Simulation summary

Mn2Pt5Ga (#55) was studied in DFT-r2SCAN, where its energy above the hull (EAH) equals 0.0 meV per atom, its E_coh per atom equals 5.37 eV atom⁻¹, its density of states at the Fermi level equals 0.36 per eV per atom, its Sommerfeld parameter γ from the bare DOS at EF equals 6.80 mJ/(mol K²), its density equals 16.14 g/cc and its formation energy E_f calculated with spin–orbit coupling (SOC) equals -0.628 eV atom⁻¹.
Within DFT-r2SCAN, MgNbNi2Sn2 (#160) is found to have an energy above the hull (EAH) of 0.0 meV per atom, an E_coh per atom of 4.30 eV atom⁻¹, a density of states at the Fermi level of 0.45 per eV per atom, a Sommerfeld parameter γ from the bare DOS at EF of 6.36 mJ/(mol K²), a density of 7.21 g/cc and a formation energy E_f calculated with spin–orbit coupling (SOC) of -0.304 eV atom⁻¹.
Within DFT-r2SCAN, Sc2CrAuC (P4/mmm) is found to have an energy above the hull (EAH) of 21 meV per atom, an E_coh per atom of 5.10 eV atom⁻¹, a density of states at the Fermi level of 0.38 per eV per atom, a Sommerfeld parameter γ from the bare DOS at EF of 4.50 mJ/(mol K²), a density of 7.22 g/cc and a formation energy E_f calculated with spin–orbit coupling (SOC) of -0.596 eV atom⁻¹.
Ti6IrPd5 (#71) was studied in DFT-r2SCAN, where its energy above the hull (EAH) equals 26 meV per atom, its E_coh per atom equals 5.25 eV atom⁻¹, its density of states at the Fermi level equals 0.75 per eV per atom, its Sommerfeld parameter γ from the bare DOS at EF equals 21.2 mJ/(mol K²), its density equals 9.12 g/cc and its formation energy E_f calculated with spin–orbit coupling (SOC) equals -0.609 eV atom⁻¹.
CaRuGa2 (#62) was studied in DFT-r2SCAN, where its energy above the hull (EAH) equals 0.0 meV per atom, its E_coh per atom equals 4.01 eV atom⁻¹, its density of states at the Fermi level equals 0.48 per eV per atom, its Sommerfeld parameter γ from the bare DOS at EF equals 4.52 mJ/(mol K²) and its density equals 6.20 g/cc.
Within r2SCAN+rVV10, Y3GeTe2 (#15) is found to have an energy above the hull (EAH) of 15 meV per atom, an E_coh per atom of 5.20 eV atom⁻¹, a density of states at the Fermi level of 0.31 per eV per atom, a Sommerfeld parameter γ from the bare DOS at EF of 4.38 mJ/(mol K²), a density of 5.91 g/cc and a formation energy E_f calculated with spin–orbit coupling (SOC) of -1.506 eV atom⁻¹.
Ti2FeAl (#123) was studied in DFT-r2SCAN, where its energy above the hull (EAH) equals 21 meV per atom, its E_coh per atom equals 4.72 eV atom⁻¹, its density of states at the Fermi level equals 0.62 per eV per atom, its Sommerfeld parameter γ from the bare DOS at EF equals 5.80 mJ/(mol K²) and its density equals 4.99 g/cc.
ScVRu2 (Fm-3m) was studied in DFT-r2SCAN, where its energy above the hull (EAH) equals 21 meV per atom, its E_coh per atom equals 5.82 eV atom⁻¹, its density of states at the Fermi level equals 0.19 per eV per atom, its Sommerfeld parameter γ from the bare DOS at EF equals 1.80 mJ/(mol K²) and its density equals 8.48 g/cc.
Within DFT-r2SCAN, LaSc5Ru6 (#71) is found to have an energy above the hull (EAH) of 38 meV per atom, an E_coh per atom of 5.63 eV atom⁻¹, a density of states at the Fermi level of 0.50 per eV per atom, a Sommerfeld parameter γ from the bare DOS at EF of 14.2 mJ/(mol K²) and a density of 7.88 g/cc.
Within DFT-r2SCAN, Sr4RhAg3 (#25) is found to have an energy above the hull (EAH) of 21 meV per atom, an E_coh per atom of 2.91 eV atom⁻¹, a density of states at the Fermi level of 0.54 per eV per atom, a Sommerfeld parameter γ from the bare DOS at EF of 10.16 mJ/(mol K²) and a density of 5.39 g/cc.
Within DFT-r2SCAN, ordered PdIn0.75Ga0.25 (#146) is found to have an energy above the hull (EAH) of 20 meV per atom, an E_coh per atom of 3.88 eV atom⁻¹, a density of states at the Fermi level of 0.30 per eV per atom, a Sommerfeld parameter γ from the bare DOS at EF of 1.42 mJ/(mol K²) and a density of 10.16 g/cc.
Within DFT-r2SCAN, MgCu6Ga6 (#71) is found to have an energy above the hull (EAH) of 25 meV per atom, an E_coh per atom of 3.37 eV atom⁻¹, a density of states at the Fermi level of 0.29 per eV per atom, a Sommerfeld parameter γ from the bare DOS at EF of 9.0 mJ/(mol K²) and a density of 7.48 g/cc.
Within DFT-r2SCAN, La3Mg4Ir4 (#71) is found to have an energy above the hull (EAH) of 61 meV per atom, an E_coh per atom of 4.84 eV atom⁻¹, a density of states at the Fermi level of 0.39 per eV per atom, a Sommerfeld parameter γ from the bare DOS at EF of 10.1 mJ/(mol K²), a density of 9.03 g/cc and a formation energy E_f calculated with spin–orbit coupling (SOC) of -0.525 eV atom⁻¹.
LaMgIr (#62) was studied in DFT-r2SCAN, where its energy above the hull (EAH) equals 0.0 meV per atom, its E_coh per atom equals 4.91 eV atom⁻¹, its density of states at the Fermi level equals 0.49 per eV per atom, its Sommerfeld parameter γ from the bare DOS at EF equals 3.45 mJ/(mol K²), its density equals 8.78 g/cc and its formation energy E_f calculated with spin–orbit coupling (SOC) equals -0.633 eV atom⁻¹.
Within DFT-r2SCAN, Rh2Ga3 (#164) is found to have an energy above the hull (EAH) of 73 meV per atom, an E_coh per atom of 4.46 eV atom⁻¹, a density of states at the Fermi level of 0.57 per eV per atom, a Sommerfeld parameter γ from the bare DOS at EF of 6.75 mJ/(mol K²) and a density of 8.93 g/cc.
Ba4Mg3 (#166) was studied in DFT-r2SCAN, where its energy above the hull (EAH) equals 73 meV per atom, its E_coh per atom equals 1.89 eV atom⁻¹, its density of states at the Fermi level equals 1.11 per eV per atom, its Sommerfeld parameter γ from the bare DOS at EF equals 18.34 mJ/(mol K²) and its density equals 3.10 g/cc.
Ca2PtSi2 (#127) was studied in DFT-r2SCAN, where its energy above the hull (EAH) equals 81 meV per atom, its E_coh per atom equals 4.64 eV atom⁻¹, its density of states at the Fermi level equals 0.35 per eV per atom, its Sommerfeld parameter γ from the bare DOS at EF equals 4.15 mJ/(mol K²), its density equals 5.56 g/cc and its formation energy E_f calculated with spin–orbit coupling (SOC) equals -0.797 eV atom⁻¹.
Within DFT-r2SCAN, Y2Co5Cu5 (Pmmm) is found to have an energy above the hull (EAH) of 54 meV per atom, an E_coh per atom of 4.37 eV atom⁻¹, a density of states at the Fermi level of 0.49 per eV per atom, a Sommerfeld parameter γ from the bare DOS at EF of 13.8 mJ/(mol K²) and a density of 7.75 g/cc.
Ba2MnCmO6 (#225) was studied in r2SCAN+U, where its energy above the hull (EAH) equals 33 meV per atom, its density of states at the Fermi level equals 0.23 per eV per atom, its Sommerfeld parameter γ from the bare DOS at EF equals 0.66 ×10⁻⁴ k_B/K per atom, its density equals 7.87 g/cc, its total magnetic moment equals 9 μB per formula unit and its formation energy E_f calculated with spin–orbit coupling (SOC) equals -2.839 eV atom⁻¹.
Mg17PtAl11 (#8) was studied in DFT-r2SCAN, where its energy above the hull (EAH) equals 16 meV per atom, its E_coh per atom equals 2.67 eV atom⁻¹, its density of states at the Fermi level equals 0.34 per eV per atom, its Sommerfeld parameter γ from the bare DOS at EF equals 23.5 mJ/(mol K²), its density equals 2.68 g/cc and its formation energy E_f calculated with spin–orbit coupling (SOC) equals -0.107 eV atom⁻¹.
Sr3Al2Ge4 (#12) was studied in DFT-r2SCAN, where its energy above the hull (EAH) equals 76 meV per atom, its E_coh per atom equals 3.64 eV atom⁻¹, its density of states at the Fermi level equals 0.39 per eV per atom, its Sommerfeld parameter γ from the bare DOS at EF equals 8.19 mJ/(mol K²) and its density equals 4.42 g/cc.
Within DFT-r2SCAN, Sc4Pd7Ge6 (Im-3m) is found to have an energy above the hull (EAH) of 21 meV per atom, an E_coh per atom of 4.81 eV atom⁻¹, a density of states at the Fermi level of 0.54 per eV per atom, a Sommerfeld parameter γ from the bare DOS at EF of 21.6 mJ/(mol K²) and a density of 8.00 g/cc.
CuAuO2 (#98) was studied in DFT-r2SCAN, where its energy above the hull (EAH) equals 152 meV per atom, its E_coh per atom equals 3.59 eV atom⁻¹, its density of states at the Fermi level equals 0.36 per eV per atom, its Sommerfeld parameter γ from the bare DOS at EF equals 3.44 mJ/(mol K²), its density equals 9.50 g/cc and its formation energy E_f calculated with spin–orbit coupling (SOC) equals -0.348 eV atom⁻¹.
Within DFT-r2SCAN, Mo2Fe (I4/mcm) is found to have an energy above the hull (EAH) of 265 meV per atom, an E_coh per atom of 5.04 eV atom⁻¹, a density of states at the Fermi level of 1.08 per eV per atom, a Sommerfeld parameter γ from the bare DOS at EF of 7.65 mJ/(mol K²) and a density of 9.72 g/cc.